DFT results

Q: What does r²SCAN give for Ge and Sr on each other's sites in SrGeO3 (P-1) (charge: 0)?
A: The close anti-site pair energy is 4.28 eV.

Q: What does r2SCAN+rVV10 give for C8H7KO2Se (P21/c)?
A: The stiffness matrix element C$_{11}$ is 35.8 GPa, the stiffness matrix element C$_{12}$ is 8.4 GPa, the stiffness matrix element C$_{13}$ is 8.7 GPa, the stiffness matrix element C$_{22}$ is 20.6 GPa, the stiffness matrix element C$_{23}$ is 9.2 GPa and the stiffness matrix element C$_{33}$ is 20.4 GPa.

Q: What does r2SCAN+U give for Ti$_{2}$CrBa$_{3}$O$_{9}$ (C2/m, No. 12)?
A: The stiffness matrix element C$_{11}$ is 335 GPa, the stiffness matrix element C$_{12}$ is 98.1 GPa, the stiffness matrix element C$_{13}$ is 85.2 GPa, the stiffness matrix element C$_{22}$ is 343 GPa, the stiffness matrix element C$_{23}$ is 85.8 GPa and the stiffness matrix element C$_{33}$ is 352 GPa.

Q: What does HSE give for Pt$_{3}$Co$_{2}$Fe (Cmmm, No. 65)?
A: The computed band gap is 0.00 eV.

Q: What does r2SCAN+rVV10 give for amorphous Si₀.₅₆Y₀.₃₁B₀.₁₃O₁.₇₈ (remark: a learned potential made the glass)?
A: The harmonic vibrational heat capacity per unit mass at 100 K is 0.236 J g⁻¹ K⁻¹, the harmonic vibrational heat capacity per unit mass at 150 K is 0.360 J g⁻¹ K⁻¹, the harmonic vibrational heat capacity per unit mass at 200 K is 0.458 J g⁻¹ K⁻¹, the harmonic vibrational heat capacity per unit mass at 250 K is 0.539 J g⁻¹ K⁻¹, the harmonic vibrational heat capacity per unit mass at 300 K is 0.604 J g⁻¹ K⁻¹ and the harmonic vibrational heat capacity per unit mass at 400 K is 0.702 J g⁻¹ K⁻¹.

Q: What does PET-OMAD-S (machine-learned potential) give for In3TiRh4 (P4/mmm)?
A: The lowest zone-centre optic mode frequency (negative when imaginary) is 105.3 1/cm.

Q: What does r²SCAN give for Ca$_{5}$SrBa$_{3}$ (P6$_{3}$/mcm, No. 193)?
A: The volume is 51.4 Å3/atom.

Q: What does r²SCAN give for Ag2CuRu (I-4m2)?
A: The crystallographic density D$_{x}$ is 10.36 g/cm^3, the average nearest-neighbor distance ⟨d$_{NN}$⟩ is 2.740 Å, the unit cell dimension a is 4.088 Å, the unit-cell edge length c is 7.297 Å and the average Ru-site bond length (12 nearest neighbors) is 2.790 Å.

Task: estimate the r²SCAN result for Al$_{10}$Rh$_{2}$La (Cmcm, No. 63).
Answer: energy width ΔE of the hyperbolic window 0.00 eV and average interband ε₂ between 800 and 2500 nm 47

Q: What does r2SCAN+rVV10 give for Au$_{2}$Ba$_{3}$Sb$_{2}$ (C2/m, No. 12)?
A: The mean atoms-in-molecules (AIM) charge on Ba is 1.29 e, the mean atoms-in-molecules (AIM) charge on Au is -0.81 e and the mean atoms-in-molecules (AIM) charge on Sb is -1.12 e.

Q: What does DD-RSH-CAM give for a neutral Fe-on-Mo antisite in KFeMo2O8 (P-3) (36-atom cell)?
A: The computed widest band gap in the vicinity of the Fermi level is 4.220 eV, the computed occupied-unoccupied gap is 4.220 eV, the net spin magnetization integrated over the cell is 17 μ_B and the maximum site-projected spin moment is 4.427 μ_B.

Task: estimate the r2SCAN+rVV10 result for Pm-3m Ca3BiN(100) on Fm-3m CaTe(100).
Answer: W$_{sep}$ 0.782 J/m^2, minimum interfacial distance 2.27 Å and interface dipole potential step ΔV -0.932 eV

Task: estimate the r2SCAN with HSE06 band edges result for PtZn on ZnO(0001) (remark: this method failed its lab check).
Answer: electron barrier height -0.51 eV and hole barrier height 3.01 eV

Q: What does r²SCAN give for AlCr$_{2}$TiC$_{2}$ (P6$_{3}$/mmc, No. 194)?
A: The mean on-site interatomic force constant (IFC) for Ti is 312 N/m, the mean on-site interatomic force constant (IFC) for Cr is 242 N/m, the mean on-site interatomic force constant (IFC) for Al is 110 N/m and the mean on-site interatomic force constant (IFC) for C is 277 N/m.

Task: estimate the r²SCAN result for P on Si's site next to Ti on Hf's site in HfSiO4 (I41/amd).
Answer: (+1/0) CTL above the VBM 3.00 eV, (0/−1) CTL above the VBM 5.13 eV, (−1/−2) CTL above the VBM 4.99 eV and (−2/−3) CTL above the VBM 5.61 eV

Task: estimate the r²SCAN result for Cu9Ag (Cmmm).
Answer: formation energy 0.04 eV/atom

Task: estimate the r2SCAN+rVV10 result for Sr$_{5}$Sb$_{4}$ (Cmce, No. 64).
Answer: modulus of elasticity in shear 19.9 GPa, E 50.4 GPa, Poisson's ratio ν 0.27, crystallographic density D$_{x}$ 4.84 g/cm^3, modulus of hydrostatic compression 36.5 GPa and universal elastic anisotropy index 0.71

Task: estimate the vdW-DF-cx result for VSiC$_{2}$ (R3m, No. 160).
Answer: volume 11.0 Å3/atom

Q: What does r²SCAN give for In$_{2}$Pd$_{4}$SrBa (P$\bar{6}$m2, No. 187)?
A: The nearest-neighbour bond length d(Pd–In) is 2.72 Å, the nearest-neighbour bond length d(Sr–Pd) is 3.06 Å and the nearest-neighbour bond length d(Ba–Pd) is 3.25 Å.

Task: estimate the r2SCAN+U result for Mo$_{3}$Ga$_{2}$O$_{12}$ (R$\bar{3}$, No. 148).
Answer: crystallographic density D$_{x}$ 3.70 g/cm^3 and formation energy with respect to competing phases -1 meV/atom

Q: What does r2SCAN+rVV10 shifted to the HSE06 gap give for C$_{10}$H$_{8}$FNO$_{4}$ (P$\bar{1}$, No. 2)?
A: The computed offset of the absorption onset above the band gap is 0.08 eV, the optical absorption edge at 10 μm⁻¹ (direct transitions only) is 2.52 eV, the direct optical absorption coefficient α at λ = 589 nm is 0.00 per μm and the ideal PCE at 0.5 μm absorber thickness (direct transitions only) is 10.7 %.

Task: estimate the r2SCAN+rVV10 result for ZnNiCaSr (R3m, No. 160).
Answer: stiffness matrix element C$_{11}$ 62.4 GPa, stiffness matrix element C$_{12}$ 32.2 GPa, stiffness matrix element C$_{13}$ 14.1 GPa, stiffness matrix element C$_{33}$ 36.6 GPa, stiffness matrix element C$_{44}$ 7.9 GPa and stiffness matrix element C$_{14}$ 2.8 GPa

Q: What does r2SCAN+rVV10 give for C$_{7}$H$_{5}$NO$_{5}$Pb (P2$_{1}$/c, No. 14)?
A: The bulk-to-shear modulus ratio is 3.27, the longitudinal acoustic velocity is 3.63 km/s, the sound velocity v$_{T}$ (shear mode) is 1.69 km/s, the v$_{m}$ is 1.90 km/s, the Debye temperature is 261 K and the minimum lattice thermal conductivity is 0.83 W/mK.

Q: What does r²SCAN give for Cu$_{6}$BaAs$_{2}$ (P4/mmm, No. 123)?
A: The B is 76 GPa.